Simulation summary

Sr₄V₃O₁₀ in I4/mmm, tetragonal by DFT (r2SCAN) (remark: not the ground state) → lattice constant a 3.838 Å, lattice constant c 27.97 Å, density 5.345 g/cm³, mean distance to the nearest neighbour 2.082 Å
RbZn(HSeO₃)₂Cl in P2/c, monoclinic, Cl vacancy (V_Cl) by r²SCAN with HSE06 band edges → unpaired electrons (charge +1) 0.00, unpaired electrons (charge 0) 1, unpaired electrons (charge -1) 0.00
InAl₄P₂As₃ in I-4m2, tetragonal, neutral Al antisite on the As site (Al_As) (next to 4 Al), 30-atom cell by DFT (PBEsol) (remark: doubtful: the moment doesn't fit the electron count, so bands are partly filled on this k-mesh) → net spin moment of the cell 1.038 μB, largest spin moment on one atom 0.176 μB
Ti₂AgN in Cmcm, orthorhombic by DFT (r2SCAN) → interband ε2 (3 eV) 11, interband ε2 (5 eV) 8.1
CuGe2N3 in Cmc21, (110) surface by DFT (r2SCAN) → surface energy 1.33 J/m2
PdPtZn4 in C2/m by DFT (r2SCAN) → states at the Fermi level per eV per atom of its element (Pd 4d) 0.15, states at the Fermi level per eV per atom of its element (Pt 5d) 0.18, states at the Fermi level per eV per atom of its element (Zn 3d) 0.007
melt-quenched amorphous La₂Si₂O₇, substitutional Ta impurity at the La site (Ta_La), mean over sites by DFT (r2SCAN) (remark: the same calculation in HSE06 failed its lab check; a learned potential made the glass) → transition level above valence band (+2/+1) 3.29 eV, transition level above valence band (+1/0) 3.79 eV, transition level above valence band (0/-1) 4.02 eV, transition level above valence band (+2/0) 3.54 eV, transition level above valence band (+1/-1) 3.90 eV
RuIr₂Co₂ in P-3m1, trigonal by DFT-LDA (remark: doubtful: it includes the strain energy of another functional's geometry) → energy of formation 0.05 eV/atom
Mg₅HfPd₆ in Immm, orthorhombic by DFT (r2SCAN) → calculated band gap with spin-orbit coupling 0.00 eV
BaCuCrF₇ in Cc, monoclinic by r²SCAN+U → energy above hull 13 meV/atom, density 4.93 g/cm³
Ca2NF in Fd-3m, S on F's site, in the growth that favours it most by r²SCAN with HSE06 band edges (remark: further charges may be stable) → formation energy with Fermi level in mid gap 0.88 eV
La₃Rh₂PtSn₃ in P-62m, hexagonal by DFT (r2SCAN) → interband ε2 (3 eV) 16, interband ε2 (5 eV) 10